With G0W0@HSE06 with spin-orbit coupling, we obtain for LaCdBiO in P4/nmm an E_inv (G0W0, negative for inverted bands) of 0.72 eV, a class margin from G₀W₀ quasiparticle energies of 0.72 eV and a persistent inversion energy in the single-shot GW approximation of 0.72 eV.